Calculations on ordered SrHf₀.₅Ti₀.₅N₂ [C2/m, #12] with revPBE yield a unit cell volume (16 atoms) of 224.0 Å³ and a volume per atom of 14.00 Å³.

With r2SCAN+rVV10, we obtain for Ag₂Mg₃Br₈ (silver magnesium bromide) [C2/m, #12] a unit cell volume of 689.5 Å³, a number of formula units Z of 2 and a volume per atom of 26.52 Å³.

Calculations on MnFeTa₂O₈ (manganese iron tantalum oxide) [Cm, #8] with PBE+U yield a unit cell volume of 276.0 Å³ and a number of formula units Z of 2.

Calculations on Co2ZnGe2 [P-3m1] with HISS yield a unit cell volume of 64.22 Å³, a number of formula units Z of 1 and a volume per atom of 12.84 Å³.